Calculated properties

[r²SCAN] sodium strontium gallium phosphide NaSr₂GaP₃ in C2/m, no. 12: Eg (r2SCAN, no SOC) = 0.52 eV
[r²SCAN] BaH₂S₈ in P1̄, no. 2: Eg (r2SCAN, no SOC) = 2.20 eV
[r²SCAN] C₁₄H₁₅BrN₂O in P2₁, no. 4: Eg (r2SCAN, no SOC) = 4.03 eV
[r²SCAN] C₆H₅FN₂O₄ in Pc, no. 7: Eg (r2SCAN, no SOC) = 3.71 eV
[r²SCAN] CsKLi2Se2 in P4mm: Eg (r2SCAN, no SOC) = 2.88 eV
[r²SCAN] C10H15N5O4 in P21: Eg (r2SCAN, no SOC) = 3.50 eV
[r²SCAN] strontium lead selenide Sr₃PbSe₄ in Pmmm, no. 47: Eg (r2SCAN, no SOC) = 2.27 eV
[r²SCAN] radium strontium selenide RaSr₂Se₃ in P3̄m1, no. 164: Eg (r2SCAN, no SOC) = 2.51 eV
[r²SCAN] strontium bismuth tantalum oxide SrBi₂Ta₂O₉ in I4/mmm, no. 139: Eg (r2SCAN, no SOC) = 2.70 eV [measured: SrBi2Ta2O9 (Cmc21): band gap 3.94 eV (photoconductivity)]
[r²SCAN] Ag₆Si₂O₇ in P2/c, no. 13: Eg (r2SCAN, no SOC) = 0.56 eV